Computed values

| crystal | space group | method | result |
|---|---|---|---|
| C8H28Cl8N4O2Sn | P-1 | r2SCAN+rVV10 | electron density of states mass 2.5 m_e; effective density of conduction states at 300 K 9.9e+19 per cm³; distance to the next conduction band 2.78 eV; hole mass 12 m_e; hole density of states mass 9.4 m_e; effective density of valence states at 300 K 7.2e+20 per cm³ |
| MnPa6Cl15 | Fmm2 | r2SCAN+U+rVV10 | electron density of states mass 14 m_e; effective density of conduction states at 300 K 1.3e+21 per cm³; distance to the next conduction band of its spin 0.24 eV; distance to the conduction bottom of the other spin 0.24 eV; hole mass 1.3 m_e; hole density of states mass 3.3 m_e |
| KTlRhF6 | P312 | r²SCAN | electron density of states mass 6.7 m_e; effective density of conduction states at 300 K 4.3e+20 per cm³; distance to the next conduction band of its spin 2.22 eV; hole mass 19 m_e; hole density of states mass 18 m_e; effective density of valence states at 300 K 1.9e+21 per cm³ |
| silver selenate (Ag2SeO4) | Fddd | r²SCAN | electron density of states mass 0.36 m_e; effective density of conduction states at 300 K 5.5e+18 per cm³; distance to the next conduction band 3.65 eV; hole mass 4.0 m_e; hole density of states mass 8.5 m_e; effective density of valence states at 300 K 6.2e+20 per cm³ |
| LaHCl2 | P63/mmc | r2SCAN+rVV10 | electron density of states mass 5.1 m_e; effective density of conduction states at 300 K 2.9e+20 per cm³; distance to the next conduction band 0.00 eV; hole mass 4.7 m_e; hole density of states mass 12 m_e; effective density of valence states at 300 K 1.1e+21 per cm³ |
| K2SnAs2S6 | P-3 | r2SCAN+rVV10 | electron density of states mass 0.56 m_e; effective density of conduction states at 300 K 1.1e+19 per cm³; distance to the next conduction band 1.43 eV; hole mass 2.2 m_e; hole density of states mass 6.7 m_e; effective density of valence states at 300 K 4.3e+20 per cm³ |
| Ra2La2MnW2O12 | R-3m | r2SCAN+U | electron density of states mass 3.7 m_e; effective density of conduction states at 300 K 1.8e+20 per cm³; distance to the next conduction band of its spin 0.05 eV; hole mass 3.5 m_e; hole density of states mass 7.0 m_e; effective density of valence states at 300 K 4.6e+20 per cm³ |
| Ba3O(CO4) | I4/mcm | r²SCAN | electron density of states mass 1.5 m_e; effective density of conduction states at 300 K 4.7e+19 per cm³; distance to the next conduction band 0.00 eV; hole mass 1.5 m_e; hole density of states mass 5.6 m_e; effective density of valence states at 300 K 3.3e+20 per cm³ |
| Cs3SiS3 | C2/m | r2SCAN+rVV10 | electron density of states mass 1.6 m_e; effective density of conduction states at 300 K 5.1e+19 per cm³; distance to the next conduction band 0.49 eV; hole mass 1.9 m_e; hole density of states mass 2.7 m_e; effective density of valence states at 300 K 1.1e+20 per cm³ |
| SrMoO3(HAsO4)·H2O | C2/c | r²SCAN | electron density of states mass 1.7 m_e; effective density of conduction states at 300 K 5.4e+19 per cm³; distance to the next conduction band 0.12 eV; hole mass 7.4 m_e; hole density of states mass 12 m_e; effective density of valence states at 300 K 1e+21 per cm³ |
| Li2CaSiSe4 | I-42m | r²SCAN | electron density of states mass 0.42 m_e; effective density of conduction states at 300 K 6.8e+18 per cm³; distance to the next conduction band 1.46 eV; hole mass 0.63 m_e; hole density of states mass 0.64 m_e; effective density of valence states at 300 K 1.3e+19 per cm³ |
| Zn2HfF8 | C2/m | r²SCAN | electron density of states mass 0.59 m_e; effective density of conduction states at 300 K 1.1e+19 per cm³; distance to the next conduction band 1.29 eV; hole mass 3.9 m_e; hole density of states mass 14 m_e; effective density of valence states at 300 K 1.3e+21 per cm³ |
| Sr2PbTiO6 | P21/c | r²SCAN | electron density of states mass 0.59 m_e; effective density of conduction states at 300 K 1.1e+19 per cm³; distance to the next conduction band 0.00 eV; hole mass 3.0 m_e; hole density of states mass 8.7 m_e; effective density of valence states at 300 K 6.4e+20 per cm³ |
| K2MnAuBr6 | I4/m | r2SCAN+U+rVV10 | electron density of states mass 2.0 m_e; effective density of conduction states at 300 K 7e+19 per cm³; distance to the next conduction band of its spin 2.68 eV; distance to the conduction bottom of the other spin 2.01 eV; hole mass 0.72 m_e; hole density of states mass 1.3 m_e |
| Rb2SnBrCl5 | I4mm | r2SCAN+rVV10 | electron density of states mass 0.46 m_e; effective density of conduction states at 300 K 7.7e+18 per cm³; distance to the next conduction band 3.54 eV; hole mass 1.7 m_e; hole density of states mass 4.3 m_e; effective density of valence states at 300 K 2.2e+20 per cm³ |
| K3CeAc2Se6 | C2/m | r2SCAN+rVV10 | electron density of states mass 14 m_e; effective density of conduction states at 300 K 1.3e+21 per cm³; distance to the next conduction band of its spin 0.00 eV; distance to the conduction bottom of the other spin 0.18 eV; hole density of states mass 19 m_e; effective density of valence states at 300 K 2.1e+21 per cm³ |